DFT results

r²SCAN gives wadsleyite (Mg2SiO4) [Imma] an electron effective mass along [010] of 0.39 m₀, an electron effective mass along c of 0.42 m₀ and an electron effective mass along a of 0.43 m₀.
HSE predicts that Sr2PtTiO6 [P21/c] has a theoretical smallest valence-to-conduction band separation at the same k-point of 2.65 eV, a theoretical Eg (with SOC) of 2.55 eV and a theoretical spin-orbit-corrected direct band-gap energy of 2.58 eV.